Fe$_{9}$Co$_{2}$Pt intermetallic in P4/mmm / PBEsol / lowest Γ-point phonon frequency excluding acoustic modes (imaginary reported as negative) 120.0 1/cm
hexagonal close-packed titanium, [11$\bar{2}$0] axis strained uniaxially by +0.5% / MEAM (force field) / lowest Γ-point phonon frequency excluding acoustic modes (imaginary reported as negative) 170.5 1/cm